First-principles data

[r²SCAN+rVV10] Pnma BaCO3(100) on F-43m InSb(111)A: W_sep = 0.46 J/m^2, closest atomic contact across the interface = 2.29 Å
[r²SCAN+rVV10] P63mc MoN(10-10) on C2/c V2Se9(110) (remark: this method failed a lab check: work of separation): W_sep = 2.25 J/m^2